First-principles data

BaFNSr (#160) by r²SCAN+rVV10 -> density 5.24 g/cm³, formation energy ΔEcp relative to the most competing phases 5 meV per atom, atomisation energy per atom 4.54 eV atom⁻¹
rubidium yttrium sulfide RbYS2 (#166) by r²SCAN+rVV10 -> density 3.67 g/cm³, formation energy ΔEcp relative to the most competing phases -205 meV per atom, atomisation energy per atom 5.01 eV atom⁻¹
lithium titanium carbide Li13Ti15C135 (#65) by DFT (r2SCAN) -> density 2.65 g/cm³, formation energy ΔEcp relative to the most competing phases 32 meV per atom, atomisation energy per atom 7.03 eV atom⁻¹, density of states at the Fermi level 0.15 per eV per atom
potassium yttrium telluride KYTe2 (#166) by DFT (r2SCAN) -> density 4.46 g/cm³, formation energy ΔEcp relative to the most competing phases -153 meV per atom, atomisation energy per atom 4.05 eV atom⁻¹
gold chromium fluoride AuCrF7 (#4) by r²SCAN+U+rVV10 -> density 5.57 g/cm³, formation energy ΔEcp relative to the most competing phases 27 meV per atom
In2O3 (indium oxide) (#14) by DFT (r2SCAN) -> density 6.94 g/cm³, atomisation energy per atom 4.45 eV atom⁻¹; vs measured: In2O3 (D5_3, Ia-3): density 7.179 g/cm³; In2O3 (Ia-3): cohesive energy 4.46 eV per atom (heats of formation)
amorphous Al-Mg-O-N (cation ratio Al:Mg = 75:25, N/(N+O) = 0.1) by r²SCAN+rVV10 (remark: a learned potential made the glass) -> density 3.07 g/cm³
hafnium tungsten carbide Hf2WC3 (#194) by DFT (r2SCAN) -> density 13.78 g/cm³, atomisation energy per atom 8.03 eV atom⁻¹, density of states at the Fermi level 0.023 per eV per atom